We ran r2SCAN with HSE06 band edges on Al on Sn's site in TiSnO4 in I41md (in the growth that favours it most) and found that its defect formation energy at the valence band maximum (q = +1) is 1.55 eV.
We ran HSE06 with spin–orbit coupling on mobile electrons in M'-YTaO4 and found that its thermopower at 300 K for a doping level of 1e+18 cm⁻³ is -628 μV K⁻¹, its thermopower at 300 K for a doping level of 1e+19 cm⁻³ is -430 μV K⁻¹, its thermopower at 300 K for a doping level of 1e+20 cm⁻³ is -237 μV K⁻¹ and its thermopower at 300 K for a doping level of 1e+21 cm⁻³ is -79 μV K⁻¹.
We ran HSE on trigonal PtCr2Te6 in P-31m and found that its calculated electronic band gap is 0.00 eV.
When interstitial H in Mg6TiO8 in Fm-3m is calculated with r2SCAN with HSE06 band edges, the emission linewidth at 300 K for hole capture by the 0 charge state is 0.65 eV.